When LaNi2GaN (Cmcm) is calculated with r²SCAN, the energy above hull is 113 meV/atom, the cohesive energy is 4.87 eV/atom, the states at Fermi level is 0.53 per eV per atom, the unenhanced Sommerfeld coefficient is 6.25 mJ/(mol K²) and the density is 7.66 g/cm³.
When glassy Cu46Zr46Al8 (at.%) is calculated with r²SCAN (remark: a learned potential made the glass), the states at Fermi level is 0.77 per eV per atom and the bare Sommerfeld coefficient is 2.2 ×10⁻⁴ k_B/K per atom.
When CrCo3Ni12 (P4/mmm) is calculated with r²SCAN, the energy above hull is 31 meV/atom, the cohesive energy is 4.57 eV/atom, the states at Fermi level is 1.06 per eV per atom, the unenhanced Sommerfeld coefficient is 39.8 mJ/(mol K²) and the density is 9.00 g/cm³.
We ran r²SCAN on Sc2ZrRh3 (Cmmm) and found that its energy above hull is 21 meV/atom, its cohesive energy is 6.00 eV/atom, its states at Fermi level is 0.71 per eV per atom, its unenhanced Sommerfeld coefficient is 9.96 mJ/(mol K²) and its density is 7.98 g/cm³.
When Ti3InO (Cmcm) (at 6 GPa) is calculated with PBEsol+DMFT, the electronic heat capacity coefficient γ is 9.300 mJ/(mol K²).
When HfMn2P2 (I4/mmm) is calculated with PBEsol+DMFT, the electronic heat capacity coefficient γ is 10.470 mJ/(mol K²).
When ScAg3Zn8 (P3m1) is calculated with r²SCAN, the energy above hull is 32 meV/atom, the cohesive energy is 2.17 eV/atom, the states at Fermi level is 0.35 per eV per atom, the unenhanced Sommerfeld coefficient is 10.1 mJ/(mol K²) and the density is 8.00 g/cm³.
We ran r²SCAN on VMnRhIr (Pmmm) and found that its energy above hull is 74 meV/atom, its cohesive energy is 5.57 eV/atom, its states at Fermi level is 0.92 per eV per atom, its unenhanced Sommerfeld coefficient is 8.68 mJ/(mol K²), its density is 12.27 g/cm³ and its formation energy with spin-orbit coupling is -0.450 eV/atom.
When Ni8In (I4/mmm) is calculated with r²SCAN, the energy above hull is 69 meV/atom, the cohesive energy is 4.38 eV/atom, the states at Fermi level is 1.11 per eV per atom, the unenhanced Sommerfeld coefficient is 23.49 mJ/(mol K²) and the density is 9.40 g/cm³.
We ran PBEsol+DMFT on Co3CuInSn (P3m1) and found that its electronic heat capacity coefficient γ is 12.012 mJ/(mol K²).
When NiRu3Co4 (C222) is calculated with PBEsol+DMFT, the electronic heat capacity coefficient γ is 63.392 mJ/(mol K²).
We ran r²SCAN on Hf6Ir7Al16 (Fm-3m) and found that its energy above hull is 0.0 meV/atom, its cohesive energy is 5.92 eV/atom, its states at Fermi level is 0.52 per eV per atom, its unenhanced Sommerfeld coefficient is 35.4 mJ/(mol K²), its density is 10.33 g/cm³ and its formation energy with spin-orbit coupling is -0.898 eV/atom.
We ran r²SCAN on Sc5Ru3 (P4/mmm) and found that its energy above hull is 1 meV/atom, its cohesive energy is 5.42 eV/atom, its states at Fermi level is 0.47 per eV per atom, its unenhanced Sommerfeld coefficient is 8.80 mJ/(mol K²) and its density is 5.80 g/cm³.
We ran PBEsol+DMFT on Co2PdNi3As3 (Amm2) and found that its electronic heat capacity coefficient γ is 8.901 mJ/(mol K²).
When Y2ScAs3 (P-3m1) is calculated with r²SCAN, the energy above hull is 15 meV/atom, the cohesive energy is 5.21 eV/atom, the states at Fermi level is 0.09 per eV per atom, the unenhanced Sommerfeld coefficient is 1.26 mJ/(mol K²) and the density is 5.32 g/cm³.
We ran r2SCAN+rVV10 on amorphous C78H22 at 2.661 g/cm³ (remark: a learned potential made the glass; the glass is under strong stress) and found that its vibrational entropy at 300 K is 0.438 k_B per atom and its zero-point energy is 207 meV/atom.
When ScCdSn (Cmmm) is calculated with r²SCAN, the energy above hull is 26 meV/atom, the cohesive energy is 3.23 eV/atom, the states at Fermi level is 0.43 per eV per atom, the unenhanced Sommerfeld coefficient is 3.06 mJ/(mol K²), the density is 6.91 g/cm³ and the formation energy with spin-orbit coupling is -0.445 eV/atom.
We ran PBEsol+DMFT on Ta5V (Cmmm) and found that its electronic heat capacity coefficient γ is 23.064 mJ/(mol K²).
We ran r2SCAN+U on FeAlF6 (R-3) and found that its vibrational entropy (50 K) is 6.4 J/(mol K), its vibrational entropy (100 K) is 32.8 J/(mol K), its vibrational entropy (200 K) is 97.6 J/(mol K), its vibrational entropy (298 K) is 154.4 J/(mol K), its vibrational entropy (600 K) is 276.0 J/(mol K) and its vibrational entropy (1000 K) is 373.6 J/(mol K).
When Y5Sc3S8 (R-3m) is calculated with r²SCAN, the energy above hull is 24 meV/atom, the cohesive energy is 5.71 eV/atom, the states at Fermi level is 0.51 per eV per atom, the unenhanced Sommerfeld coefficient is 19.2 mJ/(mol K²) and the density is 4.37 g/cm³.
When BaLaZn4 (Imm2) is calculated with r²SCAN, the energy above hull is 50 meV/atom, the cohesive energy is 2.25 eV/atom, the states at Fermi level is 0.73 per eV per atom, the unenhanced Sommerfeld coefficient is 10.26 mJ/(mol K²) and the density is 6.14 g/cm³.
When Na4Rh3TcS8 (R-3m) is calculated with r²SCAN, the energy above hull is 54 meV/atom, the cohesive energy is 4.05 eV/atom, the states at Fermi level is 0.13 per eV per atom, the unenhanced Sommerfeld coefficient is 4.8 mJ/(mol K²) and the density is 4.40 g/cm³.
We ran r²SCAN on LaY2S4 (Cmcm) and found that its energy above hull is 9 meV/atom, its cohesive energy is 5.87 eV/atom, its states at Fermi level is 0.24 per eV per atom, its unenhanced Sommerfeld coefficient is 3.92 mJ/(mol K²) and its density is 4.39 g/cm³.
When FeNi14Ru (Amm2) is calculated with r²SCAN, the energy above hull is 64 meV/atom, the cohesive energy is 4.73 eV/atom, the states at Fermi level is 1.02 per eV per atom, the unenhanced Sommerfeld coefficient is 38.7 mJ/(mol K²) and the density is 9.32 g/cm³.
When Hf4MnIn3 (P4/mmm) is calculated with r²SCAN, the energy above hull is 32 meV/atom, the cohesive energy is 4.69 eV/atom, the states at Fermi level is 0.54 per eV per atom, the unenhanced Sommerfeld coefficient is 10.16 mJ/(mol K²), the density is 11.2 g/cm³ and the formation energy with spin-orbit coupling is -0.209 eV/atom.
We ran PBEsol+DMFT on MnFe2Ni (P4/mmm) and found that its electronic heat capacity coefficient γ is 40.20 mJ/(mol K²).
We ran r2SCAN, harmonic on Cu6Zn2Al (Immm) and found that its ratio of the lowest phonon gap's upper edge to its lower (1 if there is no gap) by r2SCAN is 1.22, its zero-point energy by r2SCAN is 31.4 meV per atom and its vibrational entropy at 298 K by r2SCAN is 294.3 J/(mol K).
When AgSn2Sb (R-3m) is calculated with r2SCAN+rVV10, the energy above hull is 116 meV/atom, the cohesive energy is 3.12 eV/atom, the states at Fermi level is 0.39 per eV per atom, the unenhanced Sommerfeld coefficient is 3.64 mJ/(mol K²), the density is 7.54 g/cm³ and the formation energy with spin-orbit coupling is 0.111 eV/atom.
When LiThPdGe2 (I-4m2) is calculated with r²SCAN, the energy above hull is 0.0 meV/atom, the cohesive energy is 4.68 eV/atom, the states at Fermi level is 0.25 per eV per atom, the unenhanced Sommerfeld coefficient is 2.95 mJ/(mol K²), the density is 8.75 g/cm³ and the formation energy with spin-orbit coupling is -0.808 eV/atom.
When FeTa4Se4 (Pbam) is calculated with r2SCAN+rVV10, the energy above hull is 2 meV/atom, the cohesive energy is 6.13 eV/atom, the states at Fermi level is 0.34 per eV per atom, the unenhanced Sommerfeld coefficient is 7.20 mJ/(mol K²), the density is 9.11 g/cm³ and the formation energy with spin-orbit coupling is -0.677 eV/atom.
When Ge2SiSe4 (P21/c) is calculated with r2SCAN+rVV10, the isochoric heat capacity (50 K) is 68.6 J/(mol K), the isochoric heat capacity (100 K) is 116.9 J/(mol K), the isochoric heat capacity (200 K) is 151.2 J/(mol K), the isochoric heat capacity (298 K) is 162.4 J/(mol K), the isochoric heat capacity (600 K) is 171.5 J/(mol K) and the isochoric heat capacity (1000 K) is 173.6 J/(mol K).
We ran r²SCAN on B-V2O5 (C2/c) and found that its vibrational entropy (50 K) is 3.5 J/(mol K), its vibrational entropy (100 K) is 18.2 J/(mol K), its vibrational entropy (200 K) is 63.7 J/(mol K), its vibrational entropy (298 K) is 107.1 J/(mol K), its vibrational entropy (600 K) is 206.5 J/(mol K) and its vibrational entropy (1000 K) is 289.8 J/(mol K). As measured, V2O5 (Pmmn) has a standard entropy of 31.3 cal/(mol K) (298.15 K).